According to r2SCAN, Ti2TaPt5 (P4/mmm) (remark: the magnetic order is undecided) has a net moment of 0.00 μB/formula unit. At the r2SCAN+rVV10 level, Ga4 Se1 (No. 87) shows a magnetic moment of 0.00 μB per formula unit. According to PBE+U, Zn2Fe2Nb2O9 (Cc) (remark: another spin order may be lower) has a magnetic moment per formula unit of 8.00 μB. According to PBE+U, Eu1 Ge7 Ir3 (No. 167) has a net moment per formula unit of 0.00 μB. At the r2SCAN level, C4 Ni6 Sr5 (No. 12) shows a magnetic moment per formula unit of 0.00 μB. According to r2SCAN, Hf3 N5 Y1 (No. 63) has a total spin moment of 0.00 μB per formula unit. According to PBEsol, Fe2CoNi4 (R3m) (remark: another spin order may be lower) has a magnetic moment per formula unit of 8.91 μB. At the HSE06+D3 level, Mo3 S8 W1 (No. 160) shows a magnetic moment per formula unit of 0.00 μB. According to mBEEF, Fe1 Ni4 Pd1 Pt2 (No. 115) (remark: another spin order may be lower) has a total spin moment of 7.42 μB/formula unit. According to LDA, Bi2RuFeO6 (Pmm2) (remark: doubtful; another spin order may be lower) has a net magnetic moment of 3.30 μB per formula unit. At the r2SCAN+rVV10 level, Al2 Pd5 Zn1 (No. 55) shows a net magnetic moment of 0.00 μB/formula unit. According to r2SCAN+U, Ba4 La1 O15 Ti5 (No. 12) has a total spin moment of 0.99 μB per formula unit. At the r2SCAN+U+rVV10 level, Co2 Ge1 O4 (No. 227) (remark: the magnetic order is undecided) shows a total spin moment of 0.00 μB per formula unit. At the r2SCAN level, Heusler ScPt2In shows a total spin moment per formula unit of 0.00 μB. At the PBE level, CsCl-type CoTi shows a magnetic moment per formula unit of 0.00 μB. At the HSE06 level, orthorhombic ZnGeN2 (No. 33) shows a magnetic moment per formula unit of 0.00 μB. According to r2SCAN, Rh1 Ru2 (No. 194) has a total spin moment of 0.00 μB/formula unit. At the MS2 level, CoNiCu2 (P4mm) (remark: another spin order may be lower) shows a magnetic moment per formula unit of 2.18 μB. At the r2SCAN level, Bi2 Ge1 O5 (No. 36) shows a net magnetic moment of 0.00 μB/formula unit. According to r2SCAN+rVV10, Ge1 Nb1 Se6 (No. 2) has a net magnetic moment of 0.00 μB per formula unit. At the LAK level, Co1 Fe1 Ni2 (No. 25) (remark: another spin order may be lower) shows a net magnetic moment of 6.15 μB/formula unit. At the PBE+U level, Cr1 Gd2 O7 Sb1 (No. 74) shows a net moment of 16.99 μB per formula unit. According to r2SCAN, In1 Ti6 Zn5 (No. 71) has a magnetic moment of 5.87 μB/formula unit. At the PBEsol level, Co1 Ni5 (No. 189) shows a net moment of 4.92 μB/formula unit. According to r2SCAN+rVV10, Ni3GeS5 (Cmcm) has a total spin moment of 0.00 μB/formula unit. At the r2SCAN level, Co4 O8 Sr1 (No. 166) (remark: the magnetic order is undecided) shows a net moment of 2.00 μB per formula unit. At the r2SCAN level, Al1 C4 Sc3 (No. 71) shows a net magnetic moment of 0.00 μB/formula unit. At the PBEsol level, Fe1 Mn1 (No. 221) (remark: other calculations of this phase find no net moment) shows a magnetic moment per formula unit of 3.04 μB. At the PBEsol level, Ge1 Hf3 (No. 86) shows a magnetic moment per formula unit of 0.00 μB. At the HSE06+D3 level, As2 Mn2 Zn1 (No. 164) (remark: D3 may have made this false; in its own antiferromagnetic order) shows a total magnetic moment per formula unit of 0.00 μB. According to SOGGA, VWSe2Te2 (P-6m2) (remark: another spin order may be lower) has a net magnetic moment of 0.94 μB per formula unit. At the r2SCAN level, La5Cu6 (Cmmm) (remark: the magnetic order is undecided) shows a net magnetic moment of 1.04 μB per formula unit.